Simulation summary

Crystal & Space group & Method & Remark & Result \\
\hline
NiCa2 & C2/m & r²SCAN+rVV10 & - & unit cell volume 343.0 Å³; number of formula units Z 4 \\
GaScAl2O6 & Imm2 & DFT (r2SCAN) & - & unit cell volume 186.5 Å³; number of atoms in the cell 20; volume per atom 9.326 Å³ \\
ThCu2Ba2S5 & C2/m & r²SCAN+rVV10 & - & volume of the unit cell (20 atoms) 471.8 Å³ \\
strontium tin oxide & Imma & DFT (r2SCAN) & doubtful & unit cell volume 265.7 Å³; number of formula units Z 4 \\